Computed values

r2SCAN with HSE06 band edges run on titanite-type CaGe2O5 in C2/c, Ge vacancy, site 4e at 0 0.69 0.25, in the growth that favours it most finished: formation energy with Fermi level at valence band top (charge +3) = 1.69 eV, formation energy with Fermi level at valence band top (charge +2) = 2.17 eV, formation energy with Fermi level at valence band top (charge +1) = 3.68 eV, formation energy with Fermi level at valence band top (charge 0) = 5.67 eV, formation energy with Fermi level at valence band top (charge -1) = 8.12 eV
r2SCAN with HSE06 band edges run on Sc₂SeS₂ in Immm, Se self-interstitial (Seᵢ), at the chemical potential limit most favorable to the defect (remark: further charges may be stable) finished: formation energy with Fermi level at valence band top (charge -2) = 4.81 eV
r2SCAN+rVV10 with HSE06 band edges run on KCdSb in P4/nmm, vacant Cd site (Va(Cd)), at the chemical potential limit most favorable to the defect finished: formation energy with Fermi level at valence band top (charge 0) = 1.32 eV, formation energy with Fermi level at valence band top (charge -1) = 1.35 eV, formation energy with Fermi level at valence band top (charge -2) = 1.47 eV
r2SCAN with HSE06 band edges run on ordered CuAlTe₀.₅S₁.₅ in C2, S-site N (N(S)), 2b position, fractional coordinates 0, 0.77, 0.5, optimal growth conditions for forming the defect finished: formation energy with Fermi level at valence band top (charge 0) = 2.94 eV, formation energy with Fermi level at valence band top (charge -1) = 3.05 eV
r2SCAN+rVV10 with HSE06 band edges run on trigonal Mg₃Sb₂, Mg-site Zn (Zn(Mg)), Wyckoff position 2d (1/3, 2/3, 0.37), most favorable growth conditions for the defect finished: formation energy with Fermi level at valence band top (charge 0) = 0.00 eV
r2SCAN+rVV10 with HSE06 band edges run on ordered MoSe₁.₅S₀.₅ in P-6m2, vacant Se site (Va(Se)), 2g position, fractional coordinates 0, 0, 0.31, growth environment where the defect forms most readily (remark: further charges may be stable) finished: formation energy with Fermi level at valence band top (charge 0) = 1.77 eV
r2SCAN+rVV10 with HSE06 band edges run on GeAsS in Pnna, S-site N (N(S)), at the chemical potential limit most favorable to the defect finished: formation energy with Fermi level at valence band top (charge 0) = 2.97 eV, formation energy with Fermi level at valence band top (charge -1) = 3.86 eV
r2SCAN+rVV10 with HSE06 band edges run on wurtzite MgSe in P6₃mc, Se-site Br (Br(Se)), at the chemical potential limit most favorable to the defect finished: formation energy with Fermi level at valence band top (charge +1) = -2.06 eV, formation energy with Fermi level at valence band top (charge 0) = 1.55 eV, formation energy with Fermi level at valence band top (charge -1) = 5.90 eV
r2SCAN with HSE06 band edges run on Na14Cd2O9 in P-3, interstitial Na, in the growth that favours it most finished: formation energy with Fermi level at valence band top (charge +1) = -1.95 eV, formation energy with Fermi level at valence band top (charge 0) = 0.85 eV
r2SCAN+rVV10 with HSE06 band edges run on KTbS2 in R-3m, Cl on S's site, in the growth that favours it most finished: formation energy with Fermi level at valence band top (charge +1) = -2.00 eV, formation energy with Fermi level at valence band top (charge 0) = 1.14 eV
r2SCAN+rVV10 with HSE06 band edges run on HgCd₂Se₃ in Cc, Cd self-interstitial (Cdᵢ), at the chemical potential limit most favorable to the defect (remark: further charges may be stable) finished: formation energy with Fermi level at valence band top (charge +2) = -0.24 eV, formation energy with Fermi level at valence band top (charge +1) = 0.67 eV, formation energy with Fermi level at valence band top (charge 0) = 1.60 eV
r2SCAN with HSE06 band edges run on AgZn₂GaO₄ in I-42m, Ga-site Mg (Mg(Ga)), reservoirs: phases into which the host would decompose (remark: further charges may be stable) finished: formation energy with Fermi level at valence band top (charge -1) = 1.97 eV
r2SCAN with HSE06 band edges run on Ga3AlP4 in P-43m, Al on Ga's site, in the growth that favours it most finished: formation energy with Fermi level at valence band top (charge 0) = 0.00 eV
r2SCAN with HSE06 band edges run on BeCdSi₂P₄ in I-4, P-site C (C(P)), at the chemical potential limit most favorable to the defect finished: formation energy with Fermi level at valence band top (charge +1) = 2.72 eV, formation energy with Fermi level at valence band top (charge 0) = 2.74 eV, formation energy with Fermi level at valence band top (charge -1) = 2.79 eV
r2SCAN with HSE06 band edges run on Ga₂S₃ in Imm2, interstitial H (Hᵢ), at the chemical potential limit most favorable to the defect finished: formation energy with Fermi level at valence band top (charge +1) = -0.24 eV, formation energy with Fermi level at valence band top (charge -1) = 3.49 eV
r2SCAN with HSE06 band edges run on Nb₂Pd₃Se₈ in Pbam, Nb self-interstitial (Nbᵢ), at the chemical potential limit most favorable to the defect finished: formation energy with Fermi level at valence band top (charge +4) = 0.66 eV, formation energy with Fermi level at valence band top (charge +3) = 0.61 eV